First-principles data

Mg2Si2AsP3 in C2, vacancy on the phosphorus sublattice (V_P), 4c site at fractional coordinates (0.25, 0.26, 0.71), growth optimized for forming this defect
functional: r²SCAN with HSE06 band edges
remark: further charges may be stable
formation energy in the +3 charge state with the Fermi level at the valence band maximum: 1.26 eV
formation energy in the +2 charge state with the Fermi level at the valence band maximum: 1.49 eV
formation energy in the +1 charge state with the Fermi level at the valence band maximum: 1.73 eV
formation energy in the 0 charge state with the Fermi level at the valence band maximum: 2.76 eV
formation energy in the -1 charge state with the Fermi level at the valence band maximum: 4.15 eV

RuRh3 in Pmmm
functional: RPA@r²SCAN
enthalpy of formation: 0.03 eV/atom

CoNiSi in Pnma, no spin
functional: r2SCAN meta-GGA
volume per atom: 10.4 Å^3/atom

ZnGaON in P3m1
functional: r2SCAN meta-GGA
shortest Ga–O distance: 1.86 Å
shortest Ga–N distance: 1.87 Å
shortest Zn–N distance: 1.89 Å
shortest Zn–O distance: 1.96 Å

LaCoNiAs2 in I-4m2, -1% uniaxial strain along [001]
functional: HSE06 hybrid DFT
total magnetic moment per atom: 0.43 μB/atom

LaAu5Si2 in Immm
functional: r2SCAN meta-GGA
silicon 3p occupation number per atom: 3.2
EF-referenced center of mass of the occupied Si 3p partial DOS: -4.08 eV

MoMn2Si in Fm-3m
functional: PET-OMAD-S (machine-learned potential)
volume per atom: 11.7 Å^3/atom

CaMg2(SO4)3 in P63/m, holes in the valence band
functional: r²SCAN with spin–orbit coupling
remark: The holes are so heavy that they may hop rather than move in bands, which the calculation assumes
maximum PF/τ at 300 K: 5.2 ×10¹⁰ W/(m K² s)
maximum PF/τ at 600 K: 5.5 ×10¹⁰ W/(m K² s)
maximum PF/τ at 900 K: 5.4 ×10¹⁰ W/(m K² s)